Computed values

Re4 Ta2 W1 (space group C2/m) | optB86b-vdW | unit-cell volume: 220.8 Å³ | number of atoms in the cell: 14
Hg1 Se1 Te1 Zn1 (space group Amm2) | DFT (PBEsol) | unit-cell volume: 198.8 Å³ | number of atoms in the cell: 8
Ag2 Nb1 P2 S8 (space group Pnma) | r2SCANh | unit-cell volume (104 atoms): 2244 Å³ | volume per atom: 21.58 Å³
Al2 As1 P1 (space group R3m) | PBE+D4 | unit-cell volume (hexagonal axes, 12 atoms): 258.2 Å³
CdGeP2 chalcopyrite | r2SCAN meta-GGA | unit-cell volume: 359.0 Å³ | number of atoms in the cell: 16
Ru2 Si2 Y1 (space group I4/mmm) | r2SCAN meta-GGA | unit-cell volume (Z = 2): 165.5 Å³
Y2AgSn (space group Fm-3m) | DFT-LDA | unit-cell volume (16 atoms): 373.7 Å³ | volume per atom: 23.36 Å³
NbWTi2O8 (space group C222) | r2SCAN meta-GGA | unit-cell volume (Z = 2): 273.2 Å³ | volume per atom: 11.38 Å³
Rh7Au5Be10 (space group Amm2) | r2SCAN meta-GGA | unit-cell volume (Z = 2): 514.8 Å³
Au3 Rh1 V4 (space group I4/mmm) | DFT (PBEsol) | unit-cell volume (16 atoms): 229.8 Å³
Mg2 Se4 Te1 Zn3 (space group R3m) | DFT (PBEsol) | unit-cell volume (hexagonal axes, 30 atoms): 750.2 Å³
N3 Ti2 W2 (space group I4/mmm) | SOGGA | unit-cell volume: 146.4 Å³ | number of formula units Z: 2